According to PET-MAD-S 1.6 (machine-learned potential), Pb2NCl [R-3m, #166] has a cell volume V (hexagonal axes, 12 atoms) of 274.5 Å³ and a volume per atom of 22.88 Å³.

According to RPBE, brucite (magnesium hydroxide) (remark: it relaxed far from the starting structure) has a cell volume V of 54.20 Å³ and a number of formula units Z of 1.

At the rev-vdW-DF2 level, gallium selenide (GaSe) [Pnnm, #58] shows a cell volume V (8 atoms) of 187.0 Å³ and a volume per atom of 23.38 Å³.

According to optB88-vdW, Ce3Ga3Ge2O10S3 [P-62c, #190] has a cell volume V (42 atoms) of 663.6 Å³ and a volume per atom of 15.80 Å³.

At the r2SCAN+rVV10 level, Na3TlI4 [Cmmm, #65] shows a cell volume V (16 atoms) of 566.6 Å³ and a volume per atom of 35.41 Å³.

At the r2SCAN+rVV10 level, AuICl6 [P-1, #2] shows a cell volume V (8 atoms) of 221.2 Å³ and a volume per atom of 27.65 Å³.

At the r2SCAN meta-GGA level, Ti7Ta [P-6m2, #187] shows a cell volume V (Z = 1) of 139.5 Å³.

At the r2SCAN meta-GGA level, Mn5GeO8 [C2] shows a cell volume V of 312.2 Å³, a number of atoms in the cell of 28 and a volume per atom of 11.15 Å³.